[MACE-MPA-0 (machine-learned potential)] HfMo2SnO8 [P-4m2]: cell volume = 131.4 Å³, number of formula units Z = 1, volume per atom = 10.95 Å³
[r2SCAN+D3(BJ)] PSe2 [C2, monoclinic]: cell volume (24 atoms) = 630.3 Å³
[DFT-PBEsol] BaS4SrZr [P21/m, monoclinic]: volume of the conventional unit cell = 392.4 Å³, number of atoms in the cell = 14, volume per atom = 28.03 Å³
[DFT-r2SCAN] Cu2LuSi2 [I4/mmm, tetragonal]: cell volume V = 150.3 Å³, number of atoms in the cell = 10, volume per atom = 15.03 Å³
[vdW-DF-cx] ZrMn4Al8 [I4/mmm]: cell volume V = 366.5 Å³, number of atoms in the cell = 26
[PET-OMAD-S (machine-learned potential)] ordered MgS0.5Se0.5 [P-4m2, tetragonal]: volume of the conventional unit cell (4 atoms) = 98.23 Å³, volume per atom = 24.56 Å³
[DFT-r2SCAN] Au5Si3 [P2/m, monoclinic]: conventional cell volume = 312.6 Å³, number of formula units Z = 2
[DFT-r2SCAN] Ce3Li3S8Ti [R-3m, rhombohedral]: volume of the conventional unit cell (hexagonal axes) = 1013 Å³, number of atoms in the cell = 45
[DFT-PBEsol] MgO6Pb2Ru [C2/m, monoclinic]: volume of the unit cell = 243.2 Å³, number of atoms in the cell = 20, volume per atom = 12.16 Å³
[DFT-r2SCAN] CrMoN4W2 [P-6m2, hexagonal]: conventional cell volume (Z = 1) = 76.49 Å³, volume per atom = 9.562 Å³
[r2SCAN+rVV10] Cr2SSe2 [C2/c, monoclinic]: unit cell volume = 749.6 Å³, number of atoms in the cell = 40
[DFT-r2SCAN] Ag3Pt [Pm-3m, cubic]: volume of the conventional unit cell (Z = 1) = 66.69 Å³